At the r2SCAN+U level, MnMoBO4 in Pnma (remark: with a gain too small to trust) shows a spin rotation per unit length along the spiral propagation direction of 168 ° per nm, a spin-spiral period of 21 angstrom and a departure from collinearity between the closest mutually rotated neighbouring moments in the spiral of 51 deg.